Calculated properties

r²SCAN+U gives Fe2AlCrO6 in Pna21 an E$_{form}$ of -2.28 eV per atom. r²SCAN+rVV10 predicts that Bi$_2$InRb$_3$ in Ibam, #72 has a convex hull distance ΔE$_{hull}$ of 0.0 meV atom⁻¹, an E$_{coh}$ of 2.19 eV per atom, a ρ of 4.88 g/cc and an energy of formation including the spin-orbit interaction of -0.482 eV per atom. r2SCAN meta-GGA predicts that the (101) face of AlAu$_4$Cu$_5$ in P$\bar{1}$, #2 has a surface energy per unit area of 1.24 J/m2. r²SCAN+U gives Ni$_2$ZnAgF$_8$ in C2/m, #12 (300 K) a lattice thermal conductivity (κ$_l$) along [100] of 4.4 W m⁻¹ K⁻¹, a b-axis lattice thermal conductivity of 3.9 W m⁻¹ K⁻¹ and a c-axis lattice thermal conductivity of 5.1 W m⁻¹ K⁻¹. r2SCAN meta-GGA predicts that SnAgDy in P6$_3$mc, #186 has a modulus of elasticity in shear of 46.2 GPa, a modulus of elasticity of 116 GPa, a Poisson ratio of 0.26, a ρ of 9.13 g/cc, a B of 78.2 GPa and a universal anisotropy index A^U of 0.18. r²SCAN+rVV10 shifted to the HSE06 gap gives Cd$_2$Rb$_2$CsCl$_7$ in I4/mmm, #139 an ordinary refractive index at 589 nm of 1.74 and a refractive index n$_c$ at 589 nm of 1.75. r²SCAN+rVV10 shifted to the HSE06 gap gives Sn$_2$UK$_2$S$_6$ in C2/m, #12 a theoretical offset of the absorption onset above the band gap of 0.49 eV, an absorption threshold for vertical transitions at α = 10 μm⁻¹ of 2.05 eV and a photovoltaic efficiency limit of a 0.5 μm film from direct optical transitions of 18.8 %. r2SCAN meta-GGA gives Zn$_8$Au$_2$Mn in Immm, #71 an elastic stiffness constant C$_{44}$ of 61.8 GPa, an elastic stiffness constant C$_{55}$ of 60.9 GPa and an elastic stiffness constant C$_{66}$ of 4.6 GPa. r2SCAN meta-GGA predicts that Sn$_2$SrF$_{11}$ in Cmmm, #65 has a convex hull distance ΔE$_{hull}$ of 41 meV atom⁻¹, an E$_{coh}$ of 4.09 eV per atom, a ρ of 3.65 g/cc and an energy of formation including the spin-orbit interaction of -2.801 eV per atom. r2SCAN meta-GGA predicts that K3BiTa2O9 in P-3m1 has an effective mass of electrons of 0.49 m₀. r2SCAN meta-GGA gives ZnZrTe2 in Amm2 a DOS at the Fermi level of 0.13 per eV per atom. r2SCAN meta-GGA predicts that Al$_6$PtSr in P4/mmm, #123 has a modulus of elasticity in shear of 48.4 GPa, a modulus of elasticity of 121 GPa, a Poisson ratio of 0.26, a ρ of 4.62 g/cc, a B of 82.9 GPa and a universal anisotropy index A^U of 0.15. r2SCAN meta-GGA predicts that Ir$_4$Y$_5$Si$_{14}$ in P2$_1$/c, #14 has an intraband plasma frequency of 1.71 eV, a v$_F$,rms of 2.31 ×10⁵ m/s, a resistivity–mean free path product (ρλ) of 43.7 ×10⁻¹⁶ Ω m², a minimum plasma frequency of 1.46 eV, a largest principal plasma frequency of 1.90 eV and a product of resistivity and electron mean free path along the most favourable axis of 37.9 ×10⁻¹⁶ Ω m². r2SCAN meta-GGA predicts that AlGa$_2$PdLa in I$\bar{4}$m2, #119 has an unscreened free-electron (Drude) plasma energy of 4.57 eV, a smallest principal value of unscreened ħω_p of 4.44 eV, a lowest bulk plasmon energy of 13.72 eV, a solar absorptance of an opaque sample of 44 %, a fraction of daylight transmitted by a 10-nm-thick film of 27 % and a width of the photon-energy range with hyperbolic dispersion of 0.00 eV. r2SCAN meta-GGA gives GaPd$_6$Sr$_2$P in R$\bar{3}$m, #166 a bulk modulus of 96 GPa. r²SCAN+SOC gives the point defect Bi$_{\mathrm{As}}$ (next to 4 Y and 2 Zr) in ZrY$_3$As$_4$ in Cmmm, #65 (sublattice concentration 1/16) an electronic density of states near the Fermi level (within about 0.4 eV) of 0.259 states/eV per atom. r2SCAN meta-GGA predicts that Nd2MnGa6 in Fm-3m (remark: 4f levels left out) has a theoretical band-gap energy of 0.00 eV. r²SCAN with HSE06 band edges predicts that the point defect v$_{\mathrm{Cu}}$ in chalcopyrite copper gallium sulfide (at the defect's most favorable μ limit) has a formation energy (charge 0, Fermi level at VBM) of 0.53 eV and a formation energy (charge -1, Fermi level at VBM) of 0.62 eV. r2SCAN meta-GGA gives GaRhTh in P$\bar{6}$2m, #189 a reflectance (λ = 450 nm) of 49 %, a reflectance (λ = 550 nm) of 50 %, a reflectance (λ = 633 nm) of 53 % and a reflectance (λ = 650 nm) of 54 %. DFT (PBEsol) predicts that β-cadmium diphosphide has a lattice constant a of 5.273 Å and a unit-cell parameter c of 19.685 Å. As measured, it has a = 5.28, c = 19.7 Å (tetragonal). r²SCAN+rVV10 gives PaInTlBr$_6$ in P$\bar{3}$1c, #163 an effective mass of electrons of 27.00 m₀. r2SCAN meta-GGA gives Y2Cu7Al3 in P2/m an intraband plasma frequency of 4.79 eV, a v$_F$,rms of 5.77 ×10⁵ m/s, a resistivity–mean free path product (ρλ) of 13.2 ×10⁻¹⁶ Ω m², a minimum plasma frequency of 4.19 eV, a largest principal plasma frequency of 5.44 eV and a product of resistivity and electron mean free path along the most favourable axis of 10.3 ×10⁻¹⁶ Ω m². r2SCAN meta-GGA predicts that AlZnRhHf in F$\bar{4}$3m, #216 has a wavelength of the reflectance dip of 540 nm and a reflectance at the dip of 41 %. mBEEF predicts that BaSc2Te4O12 in P-1 (-3.6% uniaxial strain along [100]) has a median optical transition energy E$_{med}$ of 7.761 eV.